Compound  Space group  Theory  Result
YCuSTe  P21/c  r²SCAN  volume of the unit cell 347.8 Å³; number of atoms in the cell 16
Ta2WGe6  C222  MACE-MPA-0 (machine-learned potential)  unit-cell volume (18 atoms) 286.0 Å³
Mg2CaF6  No. 162  HSE06  volume of the conventional unit cell 113.7 Å³; number of atoms in the cell 9
MnMo2V  No. 216  MS2  cell volume V 219.7 Å³; number of formula units Z 4
SbAlSe3  No. 160  MACE-MPA-0+D3(BJ) (machine-learned potential)  conventional cell volume (hexagonal axes, Z = 3) 351.7 Å³; volume per atom 23.44 Å³
Ag2GeS2Te  No. 44  PBEsol  cell volume 292.2 Å³; number of atoms in the cell 12
NiTa2  No. 69  r2SCAN+rVV10  unit cell volume (12 atoms) 183.0 Å³
CaI2  R-3m  PBEsol+D3(BJ)  unit-cell volume (hexagonal axes) 331.5 Å³; number of formula units Z 3
BaAgPO4  I-4  HSE06  volume of the unit cell 268.5 Å³; number of atoms in the cell 14
AlIn4CuTe8  No. 111  PBEsol  conventional cell volume 460.9 Å³; number of formula units Z 1
AuIn2AsTe2  I-4m2  PET-OMAD-S (machine-learned potential)  volume of the unit cell 375.1 Å³; number of atoms in the cell 12
fcc yttrium trihydride  -  PBE  unit-cell volume 137.4 Å³; number of atoms in the cell 16